Calculated properties

compound  space group  method  remark  total spin moment [μB per formula unit]
Cs2CaMn2Te4  C2/m  vdW-DF-cx  -  0.00
1T-Gd2CCl2  P-3m1, #164  r²SCAN+rVV10  -  0.00
La6CuCd  P-6, #174  r²SCAN  -  0.00
MnAuTe4  P21/c  r²SCAN  -  0.00
Rb3BAs2  C2/c  r²SCAN+rVV10  -  0.00
Li2NiPbO4  P2/m, #10  GGA-PBEsol  another spin order may be lower  2.0
FeNi2  Cmcm, #63  r²SCAN  -  4.41
Cs3K(O2)2  Pm, #6  r²SCAN  -  0.00